Calculated properties

## LiLa(CO3)2 (space group C2/c, #15)
DFT-HSE06 results
theoretical least direct gap: 6.99 eV

## AgCu2Sn (space group P-6m2, #187)
PET-OMat-S (machine-learned potential) results
lowest optical phonon at the zone centre (negative if imaginary): 96.56 cm⁻¹

## CrVO2F4 (space group P1, #1)
r²SCAN+rVV10 results
largest atomic moment: 2.28 μB
magnetisation: 0.00 T
lead of parallel spins over the best other order: -3 meV per magnetic atom

## dolomite-type CdMgC2O6 (space group R-3)
PBE0@PBE results
theoretical band gap: 6.48 eV

## RhAs2 (space group Pa-3)
DFT-PBEsol results
density: 8.12 g/cm³
states at Fermi level: 0.85 per eV per atom
experimental value: RhAs2 (arsenopyrite, P21/c): density = 8.127 g/cm³ (298 K)

## TaVN (space group P4/nmm, #129)
PET-OMAD-S (machine-learned potential) results
elastic constant C44: 129.5 GPa
Poisson's ratio (Hill average): 0.260
longitudinal speed of sound in a polycrystal: 6.283 km/s
transverse speed of sound in a polycrystal: 3.580 km/s
elastic Debye temperature: 527.3 K

## WSe2 grown at 525 °C with anion share 0.6, incorporating 35% WS2 and 10^19 tantalum atoms per cm³
VASP (PBEsol with hybrid band edges) results
remark: in holes, at the solubility limit
log10 of the doping limit per cm³: 19.65

## Ti2FeOs (space group Fm-3m, #225)
DFT-r2SCAN results
phonon-limited resistivity at 300 K along the best direction in r2SCAN: 5.91 μΩ cm
ratio of the highest to the lowest resistivity by direction in r2SCAN: 1
phonon-limited resistivity at 77 K by Ziman's formula in r2SCAN: 0.53 μΩ cm
rise of the phonon-limited resistivity with temperature at 300 K in r2SCAN: 0.403 % per K
Drude lifetime of the electrons at 300 K: 60.8 fs
plasma energy in r2SCAN: 3.69 eV

## WMoSe6 (space group P4/mmm, #123)
PET-OMAD-S (machine-learned potential) results
shear modulus (Hill average): 24.92 GPa
Young's modulus (Hill average): 67.76 GPa
elastic constant C11: 113.0 GPa
elastic constant C12: 94.61 GPa
elastic constant C13: 33.49 GPa
elastic constant C33: 174.8 GPa

## RbGe2F5 (space group Ima2)
r²SCAN+rVV10 results
magnetic moment: 0.00 μB/atom

## Sc2O2S (scandium oxysulphide) (space group I4/mmm, #139)
SevenNet-0 (machine-learned potential) results
lowest optical phonon at the zone centre (negative if imaginary): -67.02 cm⁻¹

## CsYZnTe3 (space group Cmcm), gap: own, wavelength: 2000, thickness: 500
r²SCAN+rVV10 with independent particles and r²SCAN+rVV10's gap, where absorption reaches 1 per μm results
photon energy at which absorption reaches 1 per μm: 1.94 eV